{"formula": "CeIr2Si", "sg": "I4_1/amd, No. 141", "xc": "r2SCAN", "Ce 5d contribution to N(E_F) in states per eV per Ce atom": 0.23, "Ce 4f contribution to N(E_F) in states per eV per Ce atom": 1.91, "Ir 5d contribution to N(E_F) in states per eV per Ir atom": 0.22, "Si 3p contribution to N(E_F) in states per eV per Si atom": 0.13}
{"formula": "Fr2Ag5AuS4", "sg": "C2/m, No. 12", "xc": "PBEsol", "polycrystalline shear wave velocity [km s⁻¹]": 1.102, "Debye temperature Θ_D from the average sound velocity [K]": 116.3}
{"formula": "WSi2/F-terminated diamond (110) stack", "xc": "r2SCAN", "γ_int [J/m^2]": -2.38}
{"formula": "Sr2AuP", "sg": "R-3m, No. 166", "xc": "PET-MAD-S 1.6 (machine-learned potential)", "remark": "without LO-TO splitting", "highest-frequency Γ mode without LO–TO splitting [cm⁻¹]": 217}
{"formula": "CaSnCl4", "sg": "C2/m", "case": "+3.6% biaxial strain in the (100) plane, other dimensions held", "xc": "RS-DDH", "calculated minimum direct energy gap [eV]": 4.921}
{"formula": "H2HgF4", "sg": "C2/m", "case": "at 1.5 GPa", "xc": "HSE06+D3", "remark": "doubtful: two programs disagree under rVV10", "calculated minimum direct energy gap [eV]": 4.581}
{"formula": "LaNiCu4", "sg": "P-6m2", "xc": "r2SCAN", "real part of the dielectric constant at a wavelength of 633 nm": -8.0, "imaginary part of the relative permittivity at 633 nm": 17}
{"formula": "Bi2MgSe4", "sg": "R-3m", "case": "electrons", "xc": "r2SCAN+SOC", "remark": "The undoped crystal's own electrons and holes change the coefficient by 10 μV/K or more up to 10¹⁸ per cm³ at 600 K and up to 10¹⁹ at 900 K, and the second set's often at heavier doping and lower temperature too. Those values hang on the gap, and on giving electrons and holes the same relaxation time. r2SCAN usually makes a gap too narrow. HSE06 gives these bands a gap of 0.51 eV", "Seebeck coefficient α for a doping density of 1e+18/cm³ at 300 K [μV K⁻¹]": -290, "Seebeck coefficient α for a doping density of 1e+19/cm³ at 300 K [μV K⁻¹]": -125, "Seebeck coefficient α for a doping density of 1e+20/cm³ at 300 K [μV K⁻¹]": -37}
{"formula": "HfTi2N3", "sg": "Immm", "xc": "r2SCAN with the coupling to phonons", "r2SCAN Sommerfeld coefficient [mJ/(mol K²)]": 10.12}
{"formula": "K2NaAlP2", "sg": "Ibam", "case": "neutral K vacancy, K-rich", "xc": "r2SCAN+rVV10", "E_form [eV]": 1.93}
{"formula": "Ni12Pt2Si7", "sg": "P-6, No. 174", "case": "V_Pt (q = 0)", "xc": "PBEsol", "change in net spin moment caused by a single vacancy [μ_B]": 0.00}
{"formula": "LaPd2Al2", "sg": "I4/mmm, No. 139", "xc": "r2SCAN", "La 5d contribution to N(E_F) in states per eV per La atom": 1.03, "La 4f contribution to N(E_F) in states per eV per La atom": 0.095, "Pd 4d contribution to N(E_F) in states per eV per Pd atom": 0.26, "Al 3p contribution to N(E_F) in states per eV per Al atom": 0.69}